According to DFT-PBE, Re2Co4TlGa (space group R-3m, No. 166) (remark: not the ground state) has a unit cell volume (hexagonal axes, 24 atoms) of 329.6 Å³ and a volume per atom of 13.73 Å³.
At the SevenNet-l3i5 (machine-learned potential) level, Ti3AlO (space group Cmcm, No. 63) shows a unit cell volume (20 atoms) of 280.7 Å³.
According to DFT (r2SCAN), ZrPdSb (space group Pnma, No. 62) has a unit cell volume (12 atoms) of 236.5 Å³ and a volume per atom of 19.71 Å³.
According to DFT (r2SCAN), NbPdSi (space group Pnma, No. 62) has a unit cell volume (12 atoms) of 180.7 Å³.